Calculated properties

formula & space group & system & functional & softest optical mode frequency at q = 0 (negative if unstable) [cm-1] \\
\hline
monoclinic S$_4$Se$_2$Sn$_2$Zr & #8 & +0.75% biaxial strain in the (010) plane & r2SCAN+D3(BJ) & 40.88 \\